the U-Co-Al compound U2Co2Al in #127 was studied in DFT-r2SCAN, where its K0 equals 109 GPa.
NbTiCN in P3m1 was studied in SevenNet-0 (machine-learned potential), where its K0 equals 258 GPa.
Within PET-OMat-S (machine-learned potential), the gold gallium oxide AuGaO2 in #166 is found to have a K0 of 151 GPa.
the iron cobalt nickel germanide FeCoNiGe in #31 was studied in DFT-r2SCAN, where its K0 equals 184 GPa.
Within DFT-PBEsol, L21 HfPd2Ga is found to have a K0 of 175 GPa.
In2Ga3As2N3 in C2 was studied in PET-MAD-S 1.6 (machine-learned potential), where its K0 equals 107 GPa.
AlB2-type LuB2 in P6/mmm was studied in DFT-PBEsol, where its K0 equals 188 GPa.
the Al-Pb compound AlPb3 in #221 was studied in DFT-PBEsol, where its K0 equals 48 GPa.